First-principles data

We ran r2SCAN on monoclinic BaLa2TeO7 in No. 14 and found that its stiffness coefficient c11 is 124 GPa, its stiffness coefficient c12 is 59.0 GPa, its stiffness coefficient c13 is 64.0 GPa, its stiffness coefficient c22 is 181 GPa, its stiffness coefficient c23 is 60.5 GPa and its stiffness coefficient c33 is 191 GPa. When trigonal BiMn2O6 in No. 162 is calculated with r²SCAN+U, the stiffness coefficient c11 is 324 GPa, the stiffness coefficient c12 is 124 GPa, the stiffness coefficient c13 is 120 GPa, the stiffness coefficient c33 is 228 GPa, the stiffness coefficient c44 is 95.8 GPa and the stiffness coefficient c15 is -17.9 GPa. When tetragonal Y2Cu2In in No. 127 is calculated with r2SCAN, the stiffness coefficient c11 is 115 GPa, the stiffness coefficient c12 is 59.5 GPa, the stiffness coefficient c13 is 61.1 GPa, the stiffness coefficient c33 is 104 GPa, the stiffness coefficient c44 is 43.6 GPa and the stiffness coefficient c66 is 31.9 GPa. We ran r²SCAN+rVV10 on monoclinic Pt(NO3)2 (platinum(II) nitrate) in No. 14 and found that its stiffness coefficient c11 is 34.0 GPa, its stiffness coefficient c12 is 25.1 GPa, its stiffness coefficient c13 is 22.7 GPa, its stiffness coefficient c22 is 53.8 GPa, its stiffness coefficient c23 is 52.2 GPa and its stiffness coefficient c33 is 96.9 GPa. When triclinic BiZn2VO6 in No. 2 is calculated with r2SCAN, the stiffness coefficient c11 is 123 GPa, the stiffness coefficient c12 is 58.2 GPa, the stiffness coefficient c13 is 50.1 GPa, the stiffness coefficient c22 is 179 GPa, the stiffness coefficient c23 is 65.2 GPa and the stiffness coefficient c33 is 120 GPa. When ramsdellite titanium dioxide is calculated with r2SCAN, the stiffness coefficient c44 is 52.9 GPa, the stiffness coefficient c55 is 41.5 GPa and the stiffness coefficient c66 is 98.3 GPa. We ran r2SCAN on rhombohedral In3AlO6 in No. 148 and found that its stiffness coefficient c11 is 309 GPa, its stiffness coefficient c12 is 123 GPa, its stiffness coefficient c13 is 130 GPa, its stiffness coefficient c33 is 255 GPa, its stiffness coefficient c44 is 75.7 GPa and its stiffness coefficient c14 is -10.3 GPa. We ran r2SCAN on rhombohedral La9AlGe3S21 in No. 146 and found that its stiffness coefficient c15 is 0.0 GPa. When Zn2AuGaTe4 in I-42m is calculated with r²SCAN+rVV10, the stiffness coefficient c11 is 74.9 GPa, the stiffness coefficient c12 is 45.1 GPa, the stiffness coefficient c13 is 44.9 GPa, the stiffness coefficient c33 is 72.6 GPa, the stiffness coefficient c44 is 31.0 GPa and the stiffness coefficient c66 is 32.2 GPa. When CuZnAl4 in I41/amd is calculated with r2SCAN, the stiffness coefficient c11 is 141 GPa, the stiffness coefficient c12 is 67.7 GPa, the stiffness coefficient c13 is 67.1 GPa, the stiffness coefficient c33 is 147 GPa, the stiffness coefficient c44 is 71.9 GPa and the stiffness coefficient c66 is 72.3 GPa. When double perovskite Sr2GdRuO6 is calculated with r2SCAN, the stiffness coefficient c11 is 223 GPa, the stiffness coefficient c12 is 129 GPa, the stiffness coefficient c13 is 91.1 GPa, the stiffness coefficient c22 is 225 GPa, the stiffness coefficient c23 is 80.4 GPa and the stiffness coefficient c33 is 268 GPa. When orthorhombic Y2BeO4 in No. 62 is calculated with r2SCAN, the stiffness coefficient c44 is 47.0 GPa, the stiffness coefficient c55 is 95.4 GPa and the stiffness coefficient c66 is 58.5 GPa. When monoclinic La8Au2Ga in No. 12 is calculated with r2SCAN, the stiffness coefficient c44 is 22.8 GPa, the stiffness coefficient c55 is 11.6 GPa, the stiffness coefficient c66 is 20.0 GPa, the stiffness coefficient c15 is -0.8 GPa, the stiffness coefficient c25 is -4.6 GPa and the stiffness coefficient c35 is 0.5 GPa. We ran r2SCAN on monoclinic Y6Ni2N in No. 14 and found that its stiffness coefficient c46 is 0.8 GPa. We ran r²SCAN+rVV10 on Y8GeSb3Te4 in R-3m and found that its stiffness coefficient c11 is 119 GPa, its stiffness coefficient c12 is 34.0 GPa, its stiffness coefficient c13 is 47.4 GPa, its stiffness coefficient c33 is 100 GPa, its stiffness coefficient c44 is 56.0 GPa and its stiffness coefficient c14 is -20.2 GPa. We ran r2SCAN on monoclinic La6ON5 in No. 12 and found that its stiffness coefficient c46 is 1.8 GPa.